DFT results

Calculations on PbFe₂HfO₆ in Pmn2₁ with r2SCAN (remark: not the ground state) yield a volume of the unit cell of 232.0 Å³ and a number of atoms in the cell of 20.
Calculations on Y₂GaAlN₄ in P3m1 with r2SCAN yield a volume of the unit cell (8 atoms) of 115.6 Å³ and a volume per atom of 14.45 Å³.
Calculations on Cu₂ZnSiTe₂Se₂ in C2 with r2SCAN yield a volume of the unit cell of 381.1 Å³ and a number of formula units Z of 2.
With HSE06, we obtain for Pd₂Sn₃ in P6₃/mmc a volume of the unit cell of 213.9 Å³ and a number of atoms in the cell of 10.
With r²SCAN+U, we obtain for Cd2FeIrO6 in P21/c a volume of the unit cell (20 atoms) of 224.4 Å³.
Calculations on Pb₆Te₃SeBr₄ in P1 with PBEsol yield a volume of the unit cell (14 atoms) of 497.7 Å³ and a volume per atom of 35.55 Å³.
With PBE+D3(BJ), we obtain for MoReSe₄ in P6̄m2 a volume of the unit cell of 116.0 Å³ and a number of formula units Z of 1.
Calculations on Ac₆CoPd₂ in P6̄2m with PBEsol yield a volume of the unit cell (Z = 1) of 268.7 Å³.
Calculations on DyCo₁₂B₆ in R3̄m with r2SCAN yield a volume of the unit cell (hexagonal axes, Z = 3) of 555.2 Å³ and a volume per atom of 9.740 Å³.
With PBEsol, we obtain for AgCu₂Bi₄ in R3̄m a volume of the unit cell (hexagonal axes) of 501.7 Å³ and a number of atoms in the cell of 21.
With PBEsol, we obtain for BaReO₃ in P6₃mc a volume of the unit cell of 152.9 Å³ and a number of formula units Z of 2.
With r2SCAN, we obtain for NiInTiS₃ in P2₁/m a volume of the unit cell (Z = 2) of 233.6 Å³.
Calculations on Gd₅Co₂In₄ in Pbam with PBE+U yield a volume of the unit cell (22 atoms) of 533.1 Å³.
Calculations on CuMnPO₄ in Cmcm with PBE+U yield a volume of the unit cell (Z = 4) of 314.2 Å³.
Calculations on PdCuAl₂ in Fm3̄m with rSCAN yield a volume of the unit cell (16 atoms) of 218.3 Å³.
With r²SCAN+rVV10, we obtain for Bi₂Te₂Se in C2/m a volume of the unit cell of 331.0 Å³ and a number of atoms in the cell of 10.
With r2SCAN, we obtain for NaCoTiO₄ in P1̄ a volume of the unit cell (28 atoms) of 318.9 Å³ and a volume per atom of 11.39 Å³.
Calculations on Ni2In-type MnPtGa with PET-OMATPES (a learned potential that was trained on r²SCAN), at its own relaxed structure and not DFT's yield a volume of the unit cell of 90.66 Å³ and a number of atoms in the cell of 6.
Calculations on Sr₃Zn₂O₅ in Immm with r2SCAN yield a volume of the unit cell (Z = 2) of 289.3 Å³ and a volume per atom of 14.46 Å³.
Calculations on theta-Al₂Cu with PBEsol yield a volume of the unit cell (Z = 4) of 173.7 Å³.
Calculations on InAl4N5 in I-4m2 with r2SCAN yield a volume of the unit cell of 226.6 Å³ and a number of formula units Z of 2.
Calculations on D019 Fe3Sn in P63/mmc with r2SCAN yield a volume of the unit cell of 113.4 Å³ and a number of formula units Z of 2.
Calculations on Nb₄GePN₂ in P6̄m2 with WC yield a volume of the unit cell of 108.5 Å³ and a number of formula units Z of 1.
With PBE, we obtain for Ti₂TaHfSi₄ in Pmmm a volume of the unit cell (Z = 1) of 126.2 Å³ and a volume per atom of 15.78 Å³.